Computed values

formula, space group, functional, R(58.4 nm) from TDDFT [%], R(30.4 nm) from TDDFT [%], TD-DFT optical penetration depth δ_p at λ = 58.4 nm [nm], TD-DFT optical penetration depth δ_p at λ = 30.4 nm [nm]
Os3Tc2C, "P-6m2, No. 187", DFT (r2SCAN), 39.8, 0.87, 3.8, 20.3